[PBE+U] Na2Re2NiO7 (space group Cmcm): volume of the unit cell (48 atoms) = 608.6 Å³
[PET-OMat-S+D3(BJ) (machine-learned potential)] KCd2InSe2S2 (space group Fmm2): volume of the unit cell = 900.9 Å³, number of formula units Z = 4, volume per atom = 28.15 Å³
[PBEsol] Ba2Ir3RhGa10 (space group Cm): volume of the unit cell (Z = 2) = 617.8 Å³
[PET-OMat-S (machine-learned potential)] PbCd4Se2Te3 (space group I-4m2): volume of the unit cell (20 atoms) = 715.9 Å³
[r²SCAN+rVV10] Tl2PtI5Cl (space group Pc): volume of the unit cell = 618.3 Å³, number of formula units Z = 2, volume per atom = 34.35 Å³
[CHGNet 0.3.0+D3(BJ) (machine-learned potential)] cubic sodium tetrahydridoborate (space group F-43m): volume of the unit cell (24 atoms) = 212.2 Å³
[r²SCAN+U+rVV10] WSCl2 (space group C2/m): volume of the unit cell = 381.9 Å³, number of formula units Z = 4
[PBEsol] CuS (cupric sulfide) (space group Cccm): volume of the unit cell (8 atoms) = 139.0 Å³, volume per atom = 17.38 Å³
[r2SCAN] NaTbO2 (space group I41/amd): volume of the unit cell = 219.4 Å³, number of formula units Z = 4
[EAM (force field)] CoCuAl2 (space group Pmn21) (remark: doubtful: it relaxed to a cell whose proportions differ from the given one's by over 8%): volume of the unit cell = 111.8 Å³, number of formula units Z = 2
[PBEsol] Zn2Sn2Se3Te (space group P4mm): volume of the unit cell = 188.6 Å³, number of formula units Z = 1
[r2SCAN] Nb2Ir2GaSb (space group I-42d): volume of the unit cell = 455.0 Å³, number of atoms in the cell = 24, volume per atom = 18.96 Å³
[PBE] Ag2ZrWS6 (space group R3): volume of the unit cell (hexagonal axes, 30 atoms) = 625.9 Å³
[PET-MAD-S 1.6 (machine-learned potential)] BeCd3Te2Se2 (space group Cmm2): volume of the unit cell = 454.4 Å³, number of formula units Z = 2, volume per atom = 28.40 Å³
[r2SCAN] YAsO4 (yttrium orthoarsenate) (space group I41/amd): volume of the unit cell = 263.8 Å³, number of formula units Z = 4
[PBEsol] Ca3SiO (space group Pm-3m): volume of the unit cell = 101.5 Å³, number of formula units Z = 1